Computed values

| Crystal | Space group | Method | Remark | Total magnetic moment per formula unit [μB] |
|---|---|---|---|---|
| CsCo₂NbO₆ | C2/m | r2SCAN+rVV10 | - | 0.00 |
| Ti₁₅S₂₈ | P1̄ | r2SCAN+rVV10 | - | 0.00 |
| cubic SrRuO₃ | - | DFT-r2SCAN | - | 2.04 |
| TiNi₂ZnSb₂ | P4̄m2 | DFT-PBE | - | 0.00 |
| Co2Ag2CuRu | C2/m | DFT-r2SCAN | another spin order may be lower | 5.46 |
| RhPdAs | Pnma | r2SCAN+rVV10 | - | 0.00 |
| La₂Fe₂MnRhSi₄ | C222 | DFT-r2SCAN | doubtful: the cell isn't fully relaxed; another spin order may be lower | 7.50 |
| Ta6GaAl3 | Amm2 | DFT-r2SCAN | - | 0.00 |
| Au₂Hf₂MnF₁₄ | C2/m | DFT-r2SCAN | another spin order may be lower | 4.96 |
| LiSm₃SnS₇ | P6₃ | DFT-HSE06 | 4f moments left out | 0.00 |
| RuTe₂ | P3̄m1 | r2SCAN+rVV10 | - | 0.00 |
| VSbO₄ | P2₁/m | r2SCAN+D4 | - | 0.00 |